Computed values

Cu3Ag in P4/mmm, #123 | PBEsol | cell volume V (Z = 2): 101.6 Å³
IrNaS2 in R3m, #160 | BLYP | cell volume V (hexagonal axes, 12 atoms): 233.3 Å³
TaTi3O8 in Cmmm | PET-OMat-S (machine-learned potential) | cell volume V: 265.9 Å³ | number of atoms in the cell: 24
W3Ni in Pm-3m | MACE-MPA-0 (machine-learned potential) | cell volume V: 58.44 Å³ | number of formula units Z: 1
RhPdTi2La in Fmm2, #42 | HSE06 | cell volume V (20 atoms): 404.8 Å³ | volume per atom: 20.24 Å³
HfBaSb2 in R-3m, #166 | SevenNet-0 (machine-learned potential) | cell volume V (hexagonal axes, 12 atoms): 395.0 Å³
SnPdS in Pca21, #29 | r2SCAN | cell volume V (12 atoms): 235.5 Å³ | volume per atom: 19.62 Å³
MgAs2O6 in P-421m | MACE-MPA-0 (machine-learned potential) | cell volume V (Z = 2): 185.4 Å³
Al4Cu3Co in P4/mmm, #123 | MACE-MPA-0 (machine-learned potential) | cell volume V: 101.5 Å³ | number of formula units Z: 1
ZnNiSi in F-43m, #216 | r2SCAN | cell volume V: 164.4 Å³ | number of formula units Z: 4
Pt2SSe3 in Pm, #6 | r2SCAN+D3(BJ) | cell volume V: 122.6 Å³ | number of formula units Z: 1
B4As3P in P-43m, #215 | PBEsol | cell volume V: 104.6 Å³ | number of formula units Z: 1 | volume per atom: 13.08 Å³